Simulation summary

At the HSE06, as a correction to r2SCAN+rVV10 level, the (110) surface of ZnBeTe2 (I-42d) shows a surface HSE06 ionisation potential (IP) of 5.62 eV and a HSE06 electron affinity of the most stable surface of 2.94 eV.
At the HSE06, as a correction to r2SCAN+rVV10 level, the (100) surface of Sr2AlNbO6 (Fm-3m) (remark: from the mean of two faces 2.1 eV apart; about 1.6 eV more on a face of like energy) shows a surface HSE06 ionisation potential (IP) of 5.89 eV and a surface EA (HSE06) of 1.36 eV.
At the HSE06, as a correction to r2SCAN+rVV10 level, the (010) surface plane of CrBiCa2O6 (Cmc21) (atoms: as cut) shows a surface HSE06 ionisation potential (IP) of 7.68 eV and a surface EA (HSE06) of 5.23 eV.